* Co₂Fe₃Mn (space group Cmmm, no. 65), (100) surface plane, 7.9 Å film: SOGGA D(E) averaged from about 0.2 eV below to about 0.2 eV above EF 1.021 states/eV per atom, spin polarization near EF -31.27 %, largest local spin magnetic moment μ_spin 3.426 Bohr magnetons
* AlCu₂InSe₄ (space group I4̄, no. 82), at 300 K: r²SCAN lattice thermal conductivity κL 5.1 W/m·K, lattice thermal conductivity κl in the absence of isotopic disorder 5.1 W/m·K, phonon thermal conductivity for a grain size of 100 nm 2.1 W/m·K, thermal diffusivity α (lattice only) 3.0 mm²/s, ρc_v 1.69 MJ/(m³ K), anharmonic phonon linewidth as a percentage of phonon frequency (weighted by heat capacity) 2.4
* CuPt₇ (space group Fm3̄m, no. 225), at 300 K: r²SCAN 50% thermal conductivity accumulation frequency 67 cm^-1, 90% thermal conductivity accumulation frequency 141 cm^-1
* Ga₃InN₄ (space group P3m1, no. 156): r²SCAN (remark: without LO-TO splitting) highest-frequency Γ mode without LO–TO splitting 725 cm^-1